Computed values

[DFT (r2SCAN)] orthorhombic Y4RhS3 (Cmmm, #65): Y 4d partial density of states at the Fermi level per eV per Y atom = 0.93, Rh 4d partial density of states at the Fermi level per eV per Rh atom = 0.33, S 3p partial density of states at the Fermi level per eV per S atom = 0.067
[DFT (r2SCAN)] cubic ordered BaMg0.5Zn0.5 (Fm-3m, #225): average Bader charge of Ba = 0.96 e, average Bader charge of Mg = -0.77 e, average Bader charge of Zn = -1.14 e
[BEEF-vdW] cubic Co7Sn (Fm-3m, #225): formation enthalpy = 0.14 eV/atom
[DFT (r2SCAN)] monoclinic CaRuN3 (P2/m, #10): elastic stiffness constant C46 = -11.7 GPa
[r2SCAN+rVV10] monoclinic Li2CePaTe4 (P2/m, #10): magnetization M = 0.00 μB per atom
[r2SCAN+U] BaNiF5 (Immm): E_above_hull = 31 meV per atom, mass per unit volume = 5.14 g/cc
[r2SCAN with spin–orbit coupling] AgPt2Se3 (P-3m1), electrons (remark: The undoped crystal's own electrons and holes change the coefficient by 10 μV/K or more up to 10¹⁸ per cm³ at 300 K, up to 10¹⁹ at 600 K and up to 10²⁰ at 900 K, and the second set's often at heavier doping and lower temperature too. Those values hang on the gap, and on giving electrons and holes the same relaxation time. r2SCAN usually makes a gap too narrow. HSE06 gives these bands a gap of 0.55 eV): 900 K Seebeck coefficient when doped to 1e+18 carriers per cubic centimeter = -195 uV/K, 900 K Seebeck coefficient when doped to 1e+19 carriers per cubic centimeter = -198 uV/K, 900 K Seebeck coefficient when doped to 1e+20 carriers per cubic centimeter = -207 uV/K, 900 K Seebeck coefficient when doped to 1e+21 carriers per cubic centimeter = -98 uV/K
[r2SCAN+rVV10] rhombohedral NaPaS3 (R-3, #148): mh (∥ ab) = 3.6 m_0, hole effective mass along the c axis = 7.8 m_0
[DFT (r2SCAN)] tetragonal La2Pt3Ge4Si (P-4m2, #115): width of the hyperbolic frequency range = 0.00 eV, mean imaginary part of the interband dielectric function from 800 to 2500 nm = 37
[r2SCAN+rVV10] amorphous 63.6HfO2-15.6Ta2O5-20.8SiO2 (mol%) (remark: a learned potential made the glass): average Born effective charge of Hf = 4.99 e, average Born effective charge of O = -2.30 e, average Born effective charge of Si = 3.60 e, average Born effective charge of Ta = 5.63 e
[DFT (r2SCAN)] tetragonal MoFe8 (I4/mmm, #139) (remark: doubtful): lowest optical phonon frequency at Γ (imaginary shown as negative) = 135.6 cm^-1
[DFT (r2SCAN)] NbCo4Al (F-43m), +1.5% uniaxial strain along [001]: volume = 11.9 Å³/atom
[DFT (r2SCAN)] CaRu2B2O (I4/mmm): volume = 12.2 Å³/atom
[DFT (r2SCAN)] hexagonal Ca3SiO5 (P63mc, #186): mass per unit volume = 3.10 g/cc, decomposition energy (negative if stable) = 28 meV per atom, cohesive energy = 6.07 eV/atom [experiment: Ca3SiO5 (rhombohedral, R3m): density = 3.22 g/cm³]
[r2SCAN+U] orthorhombic BiMn2O2(PO4) (Pnma, #62): √⟨u_a²⟩ of Bi at 298 K = 0.084 Å, rms displacement u_rms of Bi along [010] at T = 298 K = 0.083 Å, rms vibrational amplitude of bismuth in the c direction at 298 K = 0.087 Å, √⟨u_a²⟩ of Mn at 298 K = 0.102 Å, rms displacement u_rms of Mn along [010] at T = 298 K = 0.090 Å, rms vibrational amplitude of manganese in the c direction at 298 K = 0.080 Å
[DFT (r2SCAN)] tetragonal Ag2InGeS4 (I-4, #82): average Bader charge of Ag = 0.43 e, average Bader charge of In = 1.31 e, average Bader charge of Ge = 1.09 e, average Bader charge of S = -0.81 e
[DFT (r2SCAN)] tetragonal ScCuIn5 (P4/mmm, #123): nearest-neighbour bond length d(Cu–In) = 2.74 Å, nearest-neighbour In–In distance = 3.01 Å, nearest-neighbour bond length d(Sc–In) = 3.15 Å
[DFT (r2SCAN)] monoclinic Rb2In2SnO6 (C2/m, #12): E_above_hull = 0.0 meV per atom, cohesive energy = 4.24 eV/atom, mass per unit volume = 5.65 g/cc, heat of formation with spin-orbit effects included = -1.821 eV/atom
[DFT (r2SCAN)] rhombohedral ScTiN2 (R-3m, #166): magnetization M = 0.00 μB per atom
[r2SCAN+U] triclinic Fe3Cr2Ti(PO4)6 (P1, #1): K/μ = 2.96, compressional wave velocity = 7.67 km/s, speed of sound (transverse waves) = 3.70 km/s, average acoustic velocity = 4.16 km/s, TD = 541 K, κL,min = 1.6 W/(m K)
[DFT (PBEsol)] monoclinic RbHgBr3 (110) surface (C2/m, #12), 8.3 Å thick film: surface energy σ = 0.08 J/m^2
[MS2] W3Sn (Pm-3n): electronic DOS in a window of about ±0.2 eV centered on the Fermi energy = 0.493 states/eV per atom
[DFT-LDA] L12 NbZn3: single-crystal elastic constant C44 = 105.2 GPa, polycrystalline Poisson's ratio ν (Hill average) = 0.263, polycrystalline longitudinal sound velocity = 5.602 km/s, aggregate shear-wave velocity VS = 3.178 km/s, θD from the mean sound velocity = 434.6 K
[DFT (r2SCAN)] RbLi2ScAs2 (P-3m1): direction-averaged hole mass mh (harmonic mean) = 0.517 m_0